With r²SCAN, we obtain for Hf3N4 (C2/m) (at 300 K) a phonon frequency below which 50% of the heat is carried for a grain size of 100 nm of 112 cm^-1 and a phonon frequency below which 90% of the heat is carried for a grain size of 100 nm of 252 cm^-1.

With HSE06, we obtain for Ga<sub>2</sub>Ti<sub>2</sub>O<sub>7</sub> (010) (#14) (9.8 Å thick) a CBM depth below vacuum of 3.96 eV.